DFT results

PET-OMat-S (machine-learned potential) predicts that NiSnO3 (nickel(II) stannate) [R-3] (under uniaxial strain of -2.25% in the [11-20] direction, other dimensions fixed) has a lowest q = 0 optical phonon frequency ν_opt (minus sign if imaginary) of 140.4 cm-1.
r2SCAN predicts that Zn6Se5O [Pm] (keeping the Zn6S5O lattice) has a lowest q = 0 optical phonon frequency ν_opt (minus sign if imaginary) of 27.45 cm-1.
HSE06 predicts that TiPdCuIn [F-43m] has a lowest q = 0 optical phonon frequency ν_opt (minus sign if imaginary) of 116.7 cm-1.
r2SCAN gives ordered Sr0.5Ca0.5Ag [Fm-3m] a lowest q = 0 optical phonon frequency ν_opt (minus sign if imaginary) of 52.64 cm-1, a total EPC strength λ of 0.422 and an average distance an electron travels between collisions at room temperature of 7.769 nm.
PBEsol predicts that Rb2N3I [P4/mbm] has a lowest q = 0 optical phonon frequency ν_opt (minus sign if imaginary) of 46.13 cm-1.
PBEsol predicts that GaAl3As3Bi [R3m] has a lowest q = 0 optical phonon frequency ν_opt (minus sign if imaginary) of 57.92 cm-1, an isotropic average of the lattice thermal conductivity tensor at room temperature of 19.26 W/(m·K), a κ_ph(300 K) perpendicular to the c axis of 18.96 W/(m·K), a lattice thermal conductivity in the c direction at room temperature of 19.86 W/(m·K) and a κ_l,avg (300 K, no isotope scattering) of 19.35 W/(m·K).
MACE-MPA-0 (machine-learned potential) predicts that Si5C [P3m1] (at p = 6 GPa) has a lowest q = 0 optical phonon frequency ν_opt (minus sign if imaginary) of 82.45 cm-1.
r2SCAN predicts that ordered SnSe0.75Te0.25 [R-3m] ((0001) in-plane biaxial strain of +1.5%, no out-of-plane cell relaxation) has a lowest q = 0 optical phonon frequency ν_opt (minus sign if imaginary) of -68.88 cm-1.
PBEsol predicts that rock-salt baria [Fm-3m] (shear strain of +3% between the [001] and [110] directions) has a lowest q = 0 optical phonon frequency ν_opt (minus sign if imaginary) of 77.06 cm-1.
r2SCAN gives chalcopyrite CdSiAs2 [I-42d] (+1.5% shear strain between [110] and [001]) a lowest q = 0 optical phonon frequency ν_opt (minus sign if imaginary) of 51.07 cm-1.
SevenNet-0 (machine-learned potential) gives BaMoRuAs2 [I-4m2] a lowest q = 0 optical phonon frequency ν_opt (minus sign if imaginary) of 37.60 cm-1.
PBEsol gives TiRhCu2 [P4/nmm] a lowest q = 0 optical phonon frequency ν_opt (minus sign if imaginary) of 80.43 cm-1.